DFT results

Q: What does hybrid DFT (HSE06) give for rhombohedral SrCu4Sb2 (R-3m)?
A: The calculated energy gap including spin-orbit interaction is 0.00 eV.

Task: estimate the DFT (r2SCAN) result for Zr8NbBi2 (C2/m).
Answer: calculated energy gap including spin-orbit interaction 0.00 eV

Task: estimate the r2SCAN+rVV10 result for monoclinic Tl5PaTe4 (C2/m).
Answer: calculated energy gap including spin-orbit interaction 0.00 eV

Q: What does hybrid DFT (HSE06) give for a configurationally random alloy of ZnGe(As1−xPx)2 (x = 0.625) (I-42d)?
A: The calculated energy gap including spin-orbit interaction is 1.69 eV, the calculated minimum direct energy gap is 1.82 eV and the calculated band-gap bowing is 0.21 eV.

Q: What does r2SCAN+rVV10 give for stannite Ag2ZnSnTe4?
A: The calculated energy gap including spin-orbit interaction is 0.00 eV.

Q: What does r2SCAN+rVV10 give for orthorhombic Ag2Te3 (Fdd2)?
A: The calculated energy gap including spin-orbit interaction is 0.00 eV.

Task: estimate the DFT (r2SCAN) result for triclinic Ni3Rh2Pt6 (P-1).
Answer: calculated energy gap including spin-orbit interaction 0.00 eV

Q: What does hybrid DFT (HSE06) give for orthorhombic PbSn3Se4 (Cmmm)?
A: The calculated energy gap including spin-orbit interaction is 0.00 eV.

Q: What does DFT (r2SCAN) give for CePt2GaSi (P4/nmm)?
A: The calculated energy gap including spin-orbit interaction is 0.00 eV.

Task: estimate the r2SCAN+rVV10 result for monoclinic La6Ge2Bi3Te (C2/m).
Answer: calculated energy gap including spin-orbit interaction 0.00 eV

Task: estimate the DFT (r2SCAN) result for rhombohedral Mn2Pd4InSb (R-3m).
Answer: calculated energy gap including spin-orbit interaction 0.00 eV

Q: What does DFT (r2SCAN) give for CaIr2Ga2 (I4/mmm)?
A: The calculated energy gap including spin-orbit interaction is 0.00 eV.